First-principles data

- Ag3CuF6 (P21/c): r2SCAN+rVV10 average volume per atom 13.1 Å^3/atom
- LiMgGaTeO6 (R3): a calculation of effective masses (r2SCAN on HSE06's structure, without spin-orbit coupling) largest principal effective mass of holes 6.43 m0, splitting between the top two valence bands at the VBM 0.10 eV, minimum same-k energy spacing from the lowest conduction band to the next near the conduction band minimum in r²SCAN 4.63 eV
- Na4Ti3O6 (R-3m), double counting: fixed, kelvin: 600: PBEsol+DMFT at 600 K with a fixed double counting, paramagnetic DMFT spectral gap in the paramagnetic state 0.0 eV, m*/m_band (DMFT) 1.7, coefficient of the T-linear electronic heat capacity per formula unit in DMFT 31.0 mJ/(mol K²), largest PM-state long-lived site magnetic moment along one axis calculated with DMFT 0.4 Bohr magnetons, largest DMFT instantaneous on-site magnetic moment (z component) 1.40 Bohr magnetons
- rhombohedral YScS₂ (R3̄m): isotropic Eliashberg theory in PBEsol Tc (isotropic Migdal–Eliashberg) 3.9 K
- NbRhSb (Pnma): DFT-r2SCAN max. atomic moment 0.46 Bohr magnetons, saturation magnetization 0.00 T, abs(P(EF)) 0.0 %, lowest energy among non-FM spin configurations, referenced to FM -11 meV per magnetic atom
- monoclinic Sr₈Fe₂O₇N₂ (C2/m): DFT-r2SCAN max. atomic moment 2.76 Bohr magnetons, saturation magnetization 0.00 T
- iron(II) bromide, free-standing 2D crystal, bilayer, parallel stacking, Br over Fe: DFT-PBE average DOS within approximately ±0.2 eV of the Fermi level 0.864 states/eV per atom, DOS spin polarization near EF -100 %, largest local magnetic moment (spin contribution) 3.385 Bohr magnetons
- cubic Ca₄SeO₃ (Pm3̄m): DFT (LDA) average volume per atom 16.4 Å^3/atom
- monoclinic RbLiHfTe₃ (P2₁/m): DFT-r2SCAN (remark: without LO-TO splitting) highest Γ-point phonon frequency 361 1/cm
- tetragonal Mg₂Hg₂In (I4mm): DFT-PBE formation enthalpy -0.15 eV/atom
- BP grown at 1100 °C and anion share 1 with Be and O doping concentrations of 10^18 and 10^16 cm⁻³: VASP (PBEsol) base-10 logarithm of the hole concentration per cm³ 17.83, acceptor ionisation energy 0.0710 eV
- KCaSb (F-43m): r2SCAN+rVV10 calculated bandgap energy 1.85 eV